DFT results

CaZrIr4Si4 (space group P4/mmm, tetragonal) by r²SCAN → unit cell volume 160.2 Å³, number of formula units Z 1